r2SCAN+rVV10 predicts that NaB$_{2}$F$_{8}$ (space group C2/m, #12) has an energy separation between the spin-up and spin-down valence-band maxima of 0.03 eV.